{"formula": "(111) surface of rhodium", "xc": "Our DFT code (PBE)", "d-band centre (ε_d) [eV]": -1.98, "minimum energy change for swapping with a second-layer atom [eV]": 0.00, "OH adsorption energy minus the scaling prediction [eV]": -0.01, "overpotential η of oxygen reduction [V]": 1.32}
{"formula": "Rh/Ir(111)", "xc": "VASP (RPBE)", "d-band centre (ε_d) [eV]": -1.82, "minimum energy change for swapping with a second-layer atom [eV]": -0.02, "overpotential η of oxygen reduction [V]": 1.25, "overpotential for HER [V]": 0.16, "dissolution potential (E_diss) [V]": 0.81}